DFT-PBEsol run on NbCuAl (P6_3/mmc) finished: lowest zone-centre optic mode frequency (negative when imaginary) = 53.81 cm⁻¹
DFT-HSE06 run on Zr3Cu2 (I4/mmm), at p = 4 GPa finished: lowest zone-centre optic mode frequency (negative when imaginary) = 110.1 cm⁻¹
DFT (LDA) run on hcp metallic silver, -2% equibiaxial strain in (11-20) finished: lowest zone-centre optic mode frequency (negative when imaginary) = 72.28 cm⁻¹
DFT-PBEsol run on Cu2HgGeS2Te2 (Fmm2), -1.6% equibiaxial strain in (010) finished: lowest zone-centre optic mode frequency (negative when imaginary) = 26.46 cm⁻¹